Computed values

Ca4N2Se (Cmcm) / r2SCAN meta-GGA / strongest infrared line 251 cm-1 / strongest infrared line's intensity 1684 km/mol / total infrared intensity 5937 km/mol / highest polar longitudinal frequency 530 cm-1
Co3TeO6 (R3) / r2SCAN+U and HSE06 / strongest infrared line 430 cm-1 / strongest infrared line's intensity 1788 km/mol / total infrared intensity 6002 km/mol / highest polar longitudinal frequency 703 cm-1
barium zirconium selenide (Ba4ZrSe6) (R-3c) / r2SCAN+rVV10 and r2SCAN / strongest infrared line 100 cm-1 / strongest infrared line's intensity 993 km/mol / total infrared intensity 3386 km/mol / highest polar longitudinal frequency 224 cm-1